First-principles data

monoclinic Ca2SnF8 (C2/m), in the Sr2SnF8 lattice
functional: r2SCAN
lowest optical phonon at the zone centre (negative if imaginary): 86.33 cm⁻¹

tetragonal Ti5Mo4Ir (P4/mmm)
functional: HSE06
calculated band gap: 0.00 eV